First-principles data

| Crystal | Symmetry | Case | Theory | Result |
|---|---|---|---|---|
| W3Si2 | P4/mbm, no. 127 | (001)-plane biaxial strain: -2% | optB86b-vdW | electronic DOS in a window of about ±0.2 eV centered on the Fermi energy 0.536 states/eV per atom |
| Ca4Pd4MgZn | C2/m | - | r2SCAN | electronic DOS in a window of about ±0.2 eV centered on the Fermi energy 0.387 states/eV per atom |
| TiMo3Ru4 | P-6m2 | - | r2SCAN | electronic DOS in a window of about ±0.2 eV centered on the Fermi energy 1.061 states/eV per atom |
| ordered NiGa0.5Al0.5 | P4/mmm, no. 123 | - | PBEsol | electronic DOS in a window of about ±0.2 eV centered on the Fermi energy 0.429 states/eV per atom; average vF 6.927 10⁵ m/s; isotropically averaged Drude plasma energy 7.178 eV; bare in-plane plasma frequency ωp,ab 7.319 eV; intraband plasma energy for polarisation parallel to the c axis 6.887 eV; directionally averaged resistivity–mean free path product 7.268 10⁻¹⁶ Ω m² |
| TaNb5 | C2/m, no. 12 | - | PBEsol | electronic DOS in a window of about ±0.2 eV centered on the Fermi energy 1.443 states/eV per atom; Hill-averaged shear modulus GH 38.07 GPa; aggregate Young's modulus Y (VRH) 106.9 GPa; Poisson's ratio (Hill) 0.404; longitudinal sound velocity vl (polycrystalline) 4.825 km/s; aggregate shear-wave velocity VS 1.934 km/s |
| (0001) Pt2NiCu9 surface | P-3m1, no. 164 | 18.8 Å slab | r2SCAN+rVV10 | electronic DOS in a window of about ±0.2 eV centered on the Fermi energy 0.436 states/eV per atom |
| Sc5CoGa4 | P4/mmm, no. 123 | (001)-plane biaxial strain: -1% | LDA (VWN) | electronic DOS in a window of about ±0.2 eV centered on the Fermi energy 0.496 states/eV per atom; electron spin polarization in an energy window around EF -2.35 %; highest spin magnetic moment among all atomic sites 0.598 Bohr magnetons |
| MnRhTe | F-43m, no. 216 | - | optB88-vdW | electronic DOS in a window of about ±0.2 eV centered on the Fermi energy 0.494 states/eV per atom; average vF 4.402 10⁵ m/s; electron spin polarization in an energy window around EF 81.40 %; highest spin magnetic moment among all atomic sites 4.024 Bohr magnetons |
| (11-20) ZrNiSi surface | P63mc, no. 186 | 8.0 Å slab | PBEsol | electronic DOS in a window of about ±0.2 eV centered on the Fermi energy 0.599 states/eV per atom |
| TaSi2C3 | P3m1, no. 156 | -1% axial strain in the [0001] direction | r2SCAN | electronic DOS in a window of about ±0.2 eV centered on the Fermi energy 0.335 states/eV per atom; strain energy 1.478 meV/atom; uniaxial tensile stress (negative in compression) -4.162 GPa |
| Nb2In | Cmcm | - | HSE06 | electronic DOS in a window of about ±0.2 eV centered on the Fermi energy 0.445 states/eV per atom |
| MgMo2Au3 | P4/mmm, no. 123 | in the MgMo2Rh3 lattice | r2SCAN | electronic DOS in a window of about ±0.2 eV centered on the Fermi energy 0.659 states/eV per atom; isotropically averaged Drude plasma energy 6.030 eV; bare in-plane plasma frequency ωp,ab 6.925 eV; intraband plasma energy for polarisation parallel to the c axis 3.631 eV; directionally averaged resistivity–mean free path product 8.518 10⁻¹⁶ Ω m²; bulk resistivity × MFP, basal plane 6.533 10⁻¹⁶ Ω m² |
| Sc4SnC2Se | P-6m2, no. 187 | - | MN15-L | electronic DOS in a window of about ±0.2 eV centered on the Fermi energy 0.199 states/eV per atom |
| Y3CuAg2Al3 | P-62m | - | vdW-DF3-opt1 | electronic DOS in a window of about ±0.2 eV centered on the Fermi energy 0.540 states/eV per atom |
| LaHfAs2 | R-3m, no. 166 | - | HSE06 | electronic DOS in a window of about ±0.2 eV centered on the Fermi energy 0.336 states/eV per atom; average vF 7.247 10⁵ m/s |
| Fe3CoMnNi | P4mm, no. 99 | - | optB86b-vdW | electronic DOS in a window of about ±0.2 eV centered on the Fermi energy 1.391 states/eV per atom; electron spin polarization in an energy window around EF -24.94 %; highest spin magnetic moment among all atomic sites 2.680 Bohr magnetons |